Simulation summary

Q: What does r²SCAN give for Cs2PdTe2 (Immm)?
A: The cell volume (Z = 2) is 390.5 Å³.